DFT results

According to DFT-r2SCAN, bixbyite-type aluminium oxide has a first-neighbor distance r(Al–O) of 1.85 Å. According to DFT-r2SCAN, TiV2W2 (P21/m) has a first-neighbor distance r(V–W) of 2.62 Å and a first-neighbor distance r(Ti–W) of 2.67 Å. According to r2SCAN+rVV10, C24H16O4 (C2) has a first-neighbor distance r(C–H) of 1.08 Å, a first-neighbor distance r(C–O) of 1.22 Å and a minimum C–C interatomic distance of 1.36 Å. According to DFT-r2SCAN, Cs2RbPuF6 (Fm-3m) has a first-neighbor distance r(Pu–F) of 2.27 Å, a first-neighbor distance r(Rb–F) of 2.66 Å and a first-neighbor distance r(Cs–F) of 3.49 Å. According to DFT-r2SCAN, MgNi4P2 (R-3m) has a first-neighbor distance r(Ni–P) of 2.18 Å and a first-neighbor distance r(Mg–Ni) of 2.80 Å. At the r2SCAN+rVV10 level, C14H14Cl2N4Pb (P2/c) shows a first-neighbor distance r(C–H) of 1.08 Å, a first-neighbor distance r(C–N) of 1.30 Å, a minimum C–C interatomic distance of 1.38 Å, a first-neighbor distance r(H–Cl) of 2.56 Å and a first-neighbor distance r(Pb–N) of 2.66 Å. At the DFT-r2SCAN level, Mg3RhZn (Pmmn) shows a first-neighbor distance r(Rh–Zn) of 2.49 Å and a first-neighbor distance r(Mg–Rh) of 2.60 Å. According to DFT-r2SCAN, Nb2Co3Ir (P63/mmc) has a minimum Co–Co interatomic distance of 2.31 Å, a first-neighbor distance r(Co–Ir) of 2.51 Å and a first-neighbor distance r(Nb–Co) of 2.80 Å. According to DFT-r2SCAN, ScNbSi (I4/mmm) has a minimum Nb–Nb interatomic distance of 2.73 Å, a first-neighbor distance r(Nb–Si) of 2.75 Å and a first-neighbor distance r(Sc–Si) of 2.81 Å. At the DFT-r2SCAN level, SrMg3Cu2 (P6/mmm) shows a first-neighbor distance r(Mg–Cu) of 2.74 Å and a first-neighbor distance r(Sr–Cu) of 3.22 Å. According to DFT-r2SCAN, Na2RhF8 (C2/m) has a first-neighbor distance r(Rh–F) of 1.83 Å, a minimum F–F interatomic distance of 2.00 Å and a first-neighbor distance r(Na–F) of 2.25 Å. At the r2SCAN+U+rVV10 level, FeSb2O3Br2 (P-1) shows a first-neighbor distance r(Sb–O) of 2.02 Å, a first-neighbor distance r(Fe–O) of 2.05 Å, a first-neighbor distance r(Fe–Br) of 2.57 Å and a first-neighbor distance r(Sb–Br) of 2.81 Å. At the r2SCAN+rVV10 level, CaSnTe2 (P4/mmm) shows a first-neighbor distance r(Ca–Te) of 3.17 Å and a first-neighbor distance r(Sn–Te) of 3.17 Å. According to DFT-r2SCAN, Ag3AuTe2 (I4132) has a first-neighbor distance r(Au–Te) of 2.64 Å and a first-neighbor distance r(Ag–Te) of 2.96 Å. At the r2SCAN+rVV10 level, C11H16N2O5S (P-1) shows a first-neighbor distance r(O–S) of 1.52 Å. According to DFT-r2SCAN, CrMn2Rh (P4/mmm) has a first-neighbor distance r(Cr–Mn) of 2.62 Å and a first-neighbor distance r(Mn–Rh) of 2.63 Å.